Calculated properties

FeCo<sub>3</sub>B<sub>4</sub> (Pm, #6); r2SCAN (remark: the magnetic order is undecided); magnetic moment: 1.03 μB per formula unit